DFT results

Q: What does Boltzmann equation in r²SCAN+rVV10 give for goethite (FeO(OH)) (remark: without scattering by spins)?
A: The ratio of the best direction's lattice thermal conductivity to the worst's at 300 K by the Boltzmann equation in r2SCAN is 1.94, the lattice thermal conductivity in r2SCAN with dispersion forces at 300 K in the worst direction is 9.55 W/(m K) and the mean lattice thermal conductivity at 300 K by the Boltzmann equation in r2SCAN is 12.90 W/(m K).
When FeO(OH) (Pnma) is measured, the thermal conductivity is 2.91 W/(m K) (goethite, polycrystal, 298 K).

Q: What does r²SCAN+rVV10 give for monoclinic CsRbTiTe3 in C2/m?
A: The volume is 43.0 Å³/atom.